Q: What does r2SCAN with spin–orbit coupling give for electron carriers in FeAs₂ (iron diarsenide) (#58) (remark: The undoped crystal's own electrons and holes change the coefficient by 10 μV/K or more up to 10¹⁹ per cm³ at 600 K and up to 10²⁰ at 900 K, and the second set's often at heavier doping and lower temperature too. Those values hang on the gap, and on giving electrons and holes the same relaxation time. r2SCAN usually makes a gap too narrow. HSE06 gives these bands a gap of 1.29 eV)?
A: The S at carrier concentration 1e+18 cm⁻³ and T = 300 K is -609 μV/K, the S at carrier concentration 1e+19 cm⁻³ and T = 300 K is -412 μV/K, the S at carrier concentration 1e+20 cm⁻³ and T = 300 K is -221 μV/K and the S at carrier concentration 1e+21 cm⁻³ and T = 300 K is -76 μV/K.

Q: What does r2SCAN with spin–orbit coupling give for electron carriers in BiSrLi (#62) (remark: The undoped crystal's own electrons and holes change the coefficient by 10 μV/K or more up to 10¹⁸ per cm³ at 600 K and up to 10¹⁹ at 900 K, and the second set's often at heavier doping and lower temperature too. Those values hang on the gap, and on giving electrons and holes the same relaxation time. r2SCAN usually makes a gap too narrow)?
A: The S at carrier concentration 1e+18 cm⁻³ and T = 300 K is -479 μV/K, the S at carrier concentration 1e+19 cm⁻³ and T = 300 K is -286 μV/K, the S at carrier concentration 1e+20 cm⁻³ and T = 300 K is -133 μV/K and the S at carrier concentration 1e+21 cm⁻³ and T = 300 K is -40 μV/K.

Q: What does r2SCAN with spin–orbit coupling give for hole carriers in benitoite-type barium zirconium silicate?
A: The S at carrier concentration 1e+18 cm⁻³ and T = 300 K is 702 μV/K, the S at carrier concentration 1e+19 cm⁻³ and T = 300 K is 504 μV/K, the S at carrier concentration 1e+20 cm⁻³ and T = 300 K is 305 μV/K and the S at carrier concentration 1e+21 cm⁻³ and T = 300 K is 113 μV/K.

Q: What does HSE06 with spin–orbit coupling give for electron carriers in Al₃LiCs₂F₁₂ (#166)?
A: The S at carrier concentration 1e+18 cm⁻³ and T = 300 K is -404 μV/K, the S at carrier concentration 1e+19 cm⁻³ and T = 300 K is -213 μV/K and the S at carrier concentration 1e+20 cm⁻³ and T = 300 K is -69 μV/K.

Task: estimate the r2SCAN with spin–orbit coupling result for electron carriers in forsterite (magnesium orthosilicate).
Answer: S at carrier concentration 1e+18 cm⁻³ and T = 300 K -384 μV/K, S at carrier concentration 1e+19 cm⁻³ and T = 300 K -195 μV/K and S at carrier concentration 1e+20 cm⁻³ and T = 300 K -59 μV/K

Task: estimate the r2SCAN with spin–orbit coupling result for electron carriers in RbBe₂(BO₃)F₂ (RBBF) (#155).
Answer: S at carrier concentration 1e+18 cm⁻³ and T = 300 K -417 μV/K, S at carrier concentration 1e+19 cm⁻³ and T = 300 K -226 μV/K and S at carrier concentration 1e+20 cm⁻³ and T = 300 K -75 μV/K

Task: estimate the r2SCAN with spin–orbit coupling result for hole carriers in Zn₂(PO₄)(OH) (zinc hydroxyphosphate) (#2).
Answer: S at carrier concentration 1e+18 cm⁻³ and T = 300 K 727 μV/K, S at carrier concentration 1e+19 cm⁻³ and T = 300 K 528 μV/K, S at carrier concentration 1e+20 cm⁻³ and T = 300 K 331 μV/K and S at carrier concentration 1e+21 cm⁻³ and T = 300 K 143 μV/K

Task: estimate the r2SCAN with spin–orbit coupling result for hole carriers in K₂CdN₁₂ (#12).
Answer: S at carrier concentration 1e+18 cm⁻³ and T = 300 K 707 μV/K, S at carrier concentration 1e+19 cm⁻³ and T = 300 K 508 μV/K, S at carrier concentration 1e+20 cm⁻³ and T = 300 K 313 μV/K and S at carrier concentration 1e+21 cm⁻³ and T = 300 K 132 μV/K

Q: What does r2SCAN with spin–orbit coupling give for electrons in Ca3P2 (C2/m)?
A: The S at carrier concentration 1e+18 cm⁻³ and T = 300 K is -668 μV/K, the S at carrier concentration 1e+19 cm⁻³ and T = 300 K is -470 μV/K, the S at carrier concentration 1e+20 cm⁻³ and T = 300 K is -275 μV/K and the S at carrier concentration 1e+21 cm⁻³ and T = 300 K is -99 μV/K.

Q: What does HSE06 with spin–orbit coupling give for holes in Ba2ZnBi2 (Ibam)?
A: The S at carrier concentration 1e+18 cm⁻³ and T = 300 K is 23 μV/K, the S at carrier concentration 1e+19 cm⁻³ and T = 300 K is 29 μV/K, the S at carrier concentration 1e+20 cm⁻³ and T = 300 K is 52 μV/K and the S at carrier concentration 1e+21 cm⁻³ and T = 300 K is 17 μV/K.

Q: What does HSE06 with spin–orbit coupling give for hole carriers in VHgO₃ (#2)?
A: The S at carrier concentration 1e+18 cm⁻³ and T = 300 K is 595 μV/K, the S at carrier concentration 1e+19 cm⁻³ and T = 300 K is 397 μV/K, the S at carrier concentration 1e+20 cm⁻³ and T = 300 K is 200 μV/K and the S at carrier concentration 1e+21 cm⁻³ and T = 300 K is 39 μV/K.

Q: What does r2SCAN with spin–orbit coupling give for hole carriers in YSeO₃F (#14)?
A: The S at carrier concentration 1e+18 cm⁻³ and T = 300 K is 736 μV/K, the S at carrier concentration 1e+19 cm⁻³ and T = 300 K is 537 μV/K, the S at carrier concentration 1e+20 cm⁻³ and T = 300 K is 340 μV/K and the S at carrier concentration 1e+21 cm⁻³ and T = 300 K is 147 μV/K.

Task: estimate the r2SCAN with spin–orbit coupling result for electron carriers in CdCN₃H₆Br₃ (guanidinium tribromocadmate) (#15).
Answer: S at carrier concentration 1e+18 cm⁻³ and T = 300 K -399 μV/K, S at carrier concentration 1e+19 cm⁻³ and T = 300 K -209 μV/K and S at carrier concentration 1e+20 cm⁻³ and T = 300 K -67 μV/K

Q: What does r2SCAN with spin–orbit coupling give for electron carriers in Cu₃KTe₂ (#12) (remark: The undoped crystal's own electrons and holes change the coefficient by 10 μV/K or more up to 10¹⁸ per cm³ at 900 K, and the second set's often at heavier doping and lower temperature too. Those values hang on the gap, and on giving electrons and holes the same relaxation time. r2SCAN usually makes a gap too narrow. HSE06 gives these bands a gap of 1.28 eV)?
A: The S at carrier concentration 1e+18 cm⁻³ and T = 300 K is -280 μV/K, the S at carrier concentration 1e+19 cm⁻³ and T = 300 K is -126 μV/K, the S at carrier concentration 1e+20 cm⁻³ and T = 300 K is -106 μV/K and the S at carrier concentration 1e+21 cm⁻³ and T = 300 K is -31 μV/K.